formula, space group, functional, remark, result
Fe3Co2Ni, P-3m1, PET-OMat-S (machine-learned potential), -, volume of the unit cell 68.76 Å³; number of atoms in the cell 6
ZrNb2Mo, Immm, r2SCAN, -, conventional cell volume (Z = 2) 147.6 Å³
Ti2NbCN2, Imm2, optPBE-vdW, -, unit cell volume 123.7 Å³; number of atoms in the cell 12; volume per atom 10.30 Å³
Mg3La4Ag, P4/mmm, PET-MAD-S 1.6 (machine-learned potential), -, conventional cell volume 243.2 Å³; number of atoms in the cell 8
NiTeSe, P3m1, MACE-MPA-0 (machine-learned potential), -, unit cell volume 63.13 Å³; number of atoms in the cell 3
KTlI2, R-3m, N12, -, conventional cell volume (hexagonal axes) 534.9 Å³; number of formula units Z 3; volume per atom 44.57 Å³
CdGa2Pb2, Cmmm, r2SCAN+D3(BJ), -, unit cell volume (Z = 2) 252.5 Å³
Heusler Co2TiSn, -, r2SCAN, -, unit cell volume (16 atoms) 222.1 Å³
Sc5Mn4Cu, P4/mmm, SevenNet-0 (machine-learned potential), -, unit-cell volume 164.3 Å³; number of atoms in the cell 10
BaPb3O4, P-62c, MACE-MPA-0 (machine-learned potential), -, conventional cell volume (16 atoms) 360.2 Å³
sulfur tetrabromide, Ama2, r2SCAN+rVV10, -, cell volume V (20 atoms) 615.0 Å³
W4Se5Te3, P3m1, PET-OMat-S+D3(BJ) (machine-learned potential), -, unit cell volume 258.9 Å³; number of formula units Z 1
Y2MgB6, R-3m, PBE, -, volume of the unit cell (hexagonal axes) 306.5 Å³; number of atoms in the cell 27; volume per atom 11.35 Å³
palladium silicide, Fm-3m, PBE, -, cell volume (Z = 4) 188.1 Å³
RbCuZrS3, Cmcm, BLYP, -, unit-cell volume 592.6 Å³; number of atoms in the cell 24; volume per atom 24.69 Å³
Sc6BiP2Te3, C2/m, r2SCAN, -, unit cell volume 562.3 Å³; number of atoms in the cell 24; volume per atom 23.43 Å³
MnAu, Pm-3m, r2SCAN, not the ground state, unit cell volume (Z = 1) 33.08 Å³
YInGa2O6, R3, SevenNet-l3i5+D3(BJ) (machine-learned potential), -, unit cell volume (hexagonal axes) 354.7 Å³; number of formula units Z 3; volume per atom 11.82 Å³
KLiSn, I4/mmm, r2SCAN, -, unit cell volume (Z = 4) 394.0 Å³
LGSe, P-6m2, PBE+D3(BJ), -, unit cell volume (8 atoms) 191.8 Å³; volume per atom 23.97 Å³
Ga2NAs, P3m1, HSE06, -, unit cell volume (Z = 2) 133.5 Å³
Fe2CoZn, P4mm, PBEsol, -, conventional cell volume 45.54 Å³; number of atoms in the cell 4; volume per atom 11.39 Å³
AgAl3, I4/mmm, EAM (force field), -, conventional cell volume 133.7 Å³; number of atoms in the cell 8; volume per atom 16.72 Å³
Ag2SiTe3, Imm2, PBEsol, -, volume of the unit cell 353.5 Å³; number of formula units Z 2
ZrTaGaC, P-3m1, HSE06, -, volume of the conventional unit cell 123.4 Å³; number of atoms in the cell 8
Co3IrSb12, R-3, r2SCAN, -, cell volume V (hexagonal axes) 1141 Å³; number of atoms in the cell 48
CsGaTeS, Immm, r2SCAN, -, volume of the conventional unit cell 595.0 Å³; number of formula units Z 4
Zr2SeS, P21/m, PBEsol, -, cell volume (8 atoms) 147.9 Å³; volume per atom 18.48 Å³
RbAg2TiF8, P-1, r2SCAN, -, unit-cell volume (12 atoms) 196.7 Å³
tantalum oxytrifluoride, P212121, r2SCAN+rVV10, -, unit-cell volume 290.6 Å³; number of atoms in the cell 20
Pb2HfTiO6, Fm-3m, PBEsol, -, unit cell volume 518.0 Å³; number of formula units Z 4
AcLaTl2Te4, P2/m, HSE06, -, cell volume (8 atoms) 315.9 Å³